monoclinic CrFe<sub>3</sub>Ni<sub>6</sub> (P2<sub>1</sub>/m, #11); DFT (r2SCAN); energy above hull (E<sub>hull</sub>): 74 meV/atom; cohesive energy of the solid: 4.58 eV atom⁻¹; D(E<sub>F</sub>): 0.67 per eV per atom; Sommerfeld parameter γ from the bare DOS at E<sub>F</sub>: 15.8 mJ/(mol K²); volumetric mass density: 8.50 g/cm^3